Computed values

Nb14MoRu [Cmmm] / r²SCAN / Nb 4d PDOS per atom integrated over occupied states 4.2 / occupied Nb 4d band centre relative to EF -1.78 eV / Mo 4d PDOS per atom integrated over occupied states 5.3 / occupied Mo 4d band centre relative to EF -1.96 eV / Ru 4d PDOS per atom integrated over occupied states 7.2 / occupied Ru 4d band centre relative to EF -2.74 eV
C2H3CuN4S [P21/c] / r2SCAN+rVV10 / slope of Eg versus pressure -18.3 meV/GPa / calculated volumetric deformation potential of the energy gap 0.46 eV / calculated derivative of the smallest direct gap with respect to ln V 0.63 eV / bulk modulus (K) 25.2 GPa